FeLiBr2I2 (space group C2), biaxially strained by +0.75% in the (001) plane
functional: hybrid DFT (HSE06)
mean electron effective mass: 7.52 m_e

GaPd7 (space group Fm-3m)
functional: DFT (r2SCAN)
formation energy: -0.2 eV/atom

benitoite-type BaTiSi3O9(0001) with a hexagonal Pt2Si3(0001) overlayer
functional: r2SCAN+rVV10
shortest distance across: 1.63 Å
interface dipole: -1.05 eV

Ti4As3 (space group I-43d)
functional: optB86b-vdW
formation energy: -0.9 eV/atom

MgNaRbO2 (space group C2/c)
functional: DFT (r2SCAN)
lowest optical phonon at the zone centre (negative if imaginary): 62.79 cm⁻¹
mean electronic relative permittivity: 2.836
long-wavelength refractive index (mean over directions): 1.684

MnAsO4 (space group Cc)
functional: r2SCAN+U
magnetisation: 0.69 T

Li3InB2O6 (space group P2_1/c)
functional: DFT (r2SCAN)
bulk modulus: 90 GPa

Co6UGe6 (space group P6/mmm)
functional: DFT (r2SCAN)
states at the Fermi level per eV per atom of its element (U 6d): 0.40
states at the Fermi level per eV per atom of its element (U 5f): 0.58
states at the Fermi level per eV per atom of its element (Co 3d): 0.53
states at the Fermi level per eV per atom of its element (Ge 4s): 0.023
states at the Fermi level per eV per atom of its element (Ge 4p): 0.15